DFT results

Within r2SCAN with hybrid band edges, a-Ga2O3 on InGaAs2 (remark: a learned potential made the glass; this method failed its lab check) is found to have an electron barrier height of 0.755 eV and a hole barrier height of 3.411 eV.
Within r2SCAN with HSE06 band edges, a film of Ti2AlC on Si(100) (remark: this method failed its lab check) is found to have a Φ_Bn of 0.29 eV and a Φ_Bp of 0.83 eV.
Fm-3m ZrC(100) on Pn-3m Ag2O(100) was studied in r2SCAN+rVV10 with HSE06 band edges (remark: this method failed a lab check: a barrier's change between two metals on one substrate), where its Φ_Bn equals -0.115 eV and its Φ_Bp equals 1.14 eV.
Within r2SCAN+rVV10 with HSE06 band edges, Fm-3m Au(111) on P21/c ZnAs2(100) (remark: this method failed a lab check: a barrier's change between two metals on one substrate) is found to have a Φ_Bn of 0.687 eV and a Φ_Bp of 0.193 eV.
1L PdSe2 contacted by TiTe2 was studied in r2SCAN+rVV10 with HSE06 band edges (remark: this method failed a lab check: a barrier's change between two contacts, against spectra), where its Φ_Bn equals 1.267 eV and its Φ_Bp equals 0.978 eV.
Within r2SCAN+rVV10 with HSE06 band edges, a β-Mo2N(101) contact to half-Heusler YPtSb(110) (remark: this method failed a lab check: a barrier's change between two metals on one substrate) is found to have a Φ_Bn of 0.828 eV and a Φ_Bp of -0.185 eV.
Within r2SCAN+rVV10 with HSE06 band edges, a fcc Au(111) contact to rhombohedral MgCN2(01-12) (remark: this method failed a lab check: a barrier's change between two metals on one substrate) is found to have a Φ_Bn of 3.33 eV and a Φ_Bp of 1.69 eV.
Within r2SCAN with hybrid band edges, a-Zr0.9Hf0.1O2 on GaN (remark: a learned potential made the glass; this method failed a lab check: barrier for electrons) is found to have an electron barrier height of 1.367 eV.
a film of PdGa on Si(100) was studied in r2SCAN with HSE06 band edges (remark: this method failed its lab check), where its Φ_Bn equals 0.63 eV and its Φ_Bp equals 0.49 eV.
Within r2SCAN with HSE06 band edges, a film of VNi2Ga on 6H-SiC(0001) (remark: this method failed its lab check) is found to have a Φ_Bn of 0.72 eV and a Φ_Bp of 2.19 eV.